| Crystal | Space group | System | Method | Remark | CBM effective mass [m_e] |
|---|---|---|---|---|---|
| PaPbTl2Br8 | P2/m, monoclinic | - | r2SCAN+rVV10 | - | 16.00 |
| CrScNaCl6 | C2/c, monoclinic | - | r2SCAN+U+rVV10 | - | 40.00 |
| K3PtF7 | P4/mbm | - | r2SCAN meta-GGA | - | 6.30 |
| VY3O7 | C2221, orthorhombic | - | r2SCAN meta-GGA | - | 2.10 |
| RuHF5 | C2/c, monoclinic | - | r2SCAN+rVV10 | - | 45.00 |
| RbSrSbCl6 | P312 | - | AM05 | - | 1.42 |
| Re2Tm5O12 | C2/m, monoclinic | - | r2SCAN meta-GGA | - | 0.90 |
| zircon-type gadolinium vanadate | - | - | DFT (PBEsol) | - | 1.03 |
| hexagonal P4O10 | R3c | - | r2SCAN+rVV10 | - | 0.68 |
| MnNa6Se4 | P63mc, hexagonal | - | r2SCAN+rVV10 | - | 0.29 |
| Bi6AtO12 | R-3 | - | r2SCAN+rVV10 | - | 5.40 |
| CaN6 | P21/m, monoclinic | - | r2SCAN meta-GGA | - | 1.38 |
| Cs2Li4Br3Cl3 | I222 | - | MS0 | - | 0.56 |
| CrFCl2 | Immm | -1% biaxial strain in the (001) plane | HSE06 hybrid DFT | doubtful: the k-points may have missed a band edge, or a crossing of bands | 1.10 |
| Hf2GeSiO8 | Cmm2, orthorhombic | - | r2SCAN meta-GGA | - | 0.76 |
| SnFr6Cl8 | R-3, rhombohedral | - | r2SCAN+rVV10 | - | 1.50 |